- Y2CrN4 in P21/m: r2SCAN + SOC electrical conductivity per relaxation time σ/τ of the undoped material at 900 K 0.0013 ×10¹⁸ per Ω m s
- CsMo14Bi4 in P4/mmm, (001) surface: r2SCAN workfunction 1.65 eV
- amorphous Si61Ti30Nb9 oxide: r2SCAN+rVV10 (remark: a learned potential made the glass) ε∞ 2.92, static dielectric constant 6.91
- CaCdO2 in P4/mmm, 3 + 3 superlattice: SevenNet-0 (machine-learned potential) average volume per atom 13.9 Å³/atom
- Al6RhLa in P4/mmm, tetragonal: r2SCAN theoretical band gap Eg 0.00 eV
- Pt4HfScGe2 in Amm2, orthorhombic: r2SCAN ρλ along the worst axis 83.9 ×10⁻¹⁶ Ω m²
- BaAl2Te2Se2 in Cccm: r2SCAN+rVV10 shifted to the HSE06 gap static refractive index n(0) 2.36, high-frequency relative permittivity 5.59, optical constant n at 589 nm 2.50, Δn(λ → ∞) 0.178, birefringence Δn at 589 nm 0.225, reciprocal dispersive power 14
- KNbSe2 in P63/mmc: r2SCAN+rVV10 B0 66 GPa